Simulation summary

formula & symmetry & system & method & result \\
\hline
yttrium gallium phosphide YGaP2 & No. 115 & - & GLLB-SC & calculated band gap 1.01 eV \\
Ta-Cr-Be compound TaCrBe & No. 74 & - & GGA-PBEsol & net spin moment 0.00 μB per atom \\
Sn6SiC & No. 156 & -0.75% (0001) biaxial strain & r²SCAN & softest optical mode frequency at q = 0 (negative if unstable) 28.22 cm-1 \\
scandium zirconium nitride ScZrN & No. 156 & - & r²SCAN & average QTAIM charge of Sc 1.43 e; average QTAIM charge of Zr 0.58 e; average QTAIM charge of N -2.01 e \\
CoAgAl2 & I-4m2 & (100) surface, 5.5 Å film & GGA-PBEsol & electronic DOS in a window of about ±0.2 eV centered on the Fermi energy 0.681 states/eV per atom \\
Mn2AsO6 & No. 150 & - & r2SCAN+U & ωp 0.89 eV; rms band velocity at the Fermi level 2.46 ×10⁵ m/s; ρ·λ 157 ×10⁻¹⁶ Ω m²; minimum plasma frequency 0.74 eV; maximum Drude plasma frequency 1.13 eV; ρ0λ along the best axis 103 ×10⁻¹⁶ Ω m² \\
tantalum tungsten nitride Ta5W3N8 & No. 12 & - & SG4 & ΔHf -0.81 eV/atom \\
diamond (C) & - & Na_C & r2SCAN with HSE06 band edges & charge-state transition level (2+/+) referenced to the VBM 0.11 eV; charge-state transition level (2+/+) under the CBM 5.19 eV; charge-state transition level (+/0) referenced to the VBM 1.60 eV; charge-state transition level (+/0) under the CBM 3.70 eV; charge-state transition level (0/-) referenced to the VBM 3.40 eV; charge-state transition level (0/-) under the CBM 1.90 eV \\
Mg-Pt-Zn compound MgPt3Zn2 & No. 123 & - & r²SCAN & real dielectric function ε1(633 nm) -7.0; optical dielectric constant (imaginary part, 633 nm) 16 \\
ZnGa2GeN4 & No. 121 & - & r²SCAN & average on-site force constant of Zn 171 N/m; average on-site force constant of Ga 297 N/m; average on-site force constant of Ge 450 N/m; average on-site force constant of N 313 N/m \\
Co-Ru compound CoRu7 & No. 225 & - & HSE & softest optical mode frequency at q = 0 (negative if unstable) 93.87 cm-1 \\
lanthanum copper antimonide La3Cu3Sb4 & No. 220 & - & r²SCAN & specific heat capacity at constant volume cV (T = 298 K) 0.221 J/g·K \\